Calculated properties

* magnesium cobalt oxide MgCoO$_3$ (P$\bar{1}$): r²SCAN+U bulk modulus 184 GPa
* Pb2Fe(CN)6 (P-3): r²SCAN+rVV10 bulk modulus 27 GPa
* BiSc$_3$Ge$_6$Te$_{12}$ (P$\bar{1}$): DFT-r2SCAN bulk modulus 30 GPa
* La$_3$RuSn intermetallic (Pnma): DFT-r2SCAN bulk modulus 53 GPa
* Ba3GaAlSn2 (Imm2): DFT-r2SCAN bulk modulus 34 GPa
* CaLa2Mg (P4/mmm): DFT-PBEsol bulk modulus 27 GPa
* MgInMnCl6 (P312): MACE-MPA-0 (machine-learned potential) bulk modulus 33 GPa
* La$_3$As$_2$Se (P$\bar{3}$m1): r²SCAN+rVV10 bulk modulus 73 GPa
* SrAg6Si2 (P4/mmm): DFT-r2SCAN bulk modulus 86 GPa
* HfMnRhIr (F-43m): DFT-r2SCAN bulk modulus 202 GPa
* MgSb$_2$F$_8$ (C2/m): rVV10 bulk modulus 50 GPa
* C$_6$H$_4$O$_4$N$_2$·H$_2$O (P$\bar{1}$): r²SCAN+rVV10 bulk modulus 26 GPa